First-principles data

[r²SCAN+rVV10 and r²SCAN] BiRbS2 (R-3m): electron Frohlich coupling = 1.60, electron polaron binding = 41 meV, electron polaron mass = 0.38 m_e, mean longitudinal polar phonon = 26 meV
[WC] Cu2Ni2Ru (R-3m), (11-20) slab, film 5.1 angstroms in thickness: density of states within about 0.2 eV of the Fermi level = 1.382 states/eV per atom
[DFT (r2SCAN)] ScTiZn2 (P4/mmm): electrons per atom (filled shells, Sc 3d) = 2.2, band centre from the Fermi level (filled shells, Sc 3d) = -1.63 eV, electrons per atom (filled shells, Ti 3d) = 3.1, band centre from the Fermi level (filled shells, Ti 3d) = -1.27 eV, electrons per atom (filled shells, Zn 3d) = 9.9, band centre from the Fermi level (filled shells, Zn 3d) = -7.23 eV
[r²SCAN+rVV10] Sr2Nb2O7(010) (Cmc21) covered by MoO3(100) (Pnma): work of separation = 0.324 J/m², shortest distance across = 2.67 Å, interface dipole = -0.262 eV
[Meep, on r²SCAN+rVV10] Ti3Zn2O (P4132): wire-grid extinction ratio at 193 nm = 13.1 dB, wire-grid transmittance at 193 nm = 26 %
[mBEEF] Ba3GeO2S3 (Cmm2) (remark: doubtful: the cell and its end members may not have kept one structure): energy of mixing from Ba3GeO5 and Ba3GeS5 in the P-43m structure = 8.589 meV/atom
[hybrid DFT (HSE06)] CoCuNb (Amm2), Ir-for-Co substitution (6-fold site), on 1 of 12 sublattice sites: density of states within about 0.4 eV of the Fermi level = 0.553 states/eV per atom, spin polarisation near the Fermi level = -13.46 %, net spin moment of the cell = 30.8 μB, largest spin moment on one atom = 2.177 μB
[DFT (r2SCAN)] ZrTiAgAu (P4mm): electrons per atom (filled shells, Au 5d) = 9.6, band centre from the Fermi level (filled shells, Au 5d) = -5.17 eV
[DFT (r2SCAN)] InPd3Zr2 (P-3m1): states at the Fermi level per eV per atom of its element (Zr 4d) = 1.04, states at the Fermi level per eV per atom of its element (Pd 4d) = 0.25, states at the Fermi level per eV per atom of its element (In 5s) = 0.033, states at the Fermi level per eV per atom of its element (In 5p) = 0.46
[r²SCAN+rVV10] C16H16O2S (P-1): mean Bader charge (C) = 0.06 e, mean Bader charge (H) = 0.08 e, mean Bader charge (O) = -1.24 e, mean Bader charge (S) = 0.19 e
[DFT (PBEsol)] AlTa (P63/mmc): elastic Debye temperature = 399.9 K
[r²SCAN+D3(BJ)] Al5GaSe6 (Cm): hole mass (harmonic mean over directions) = 0.467 m_e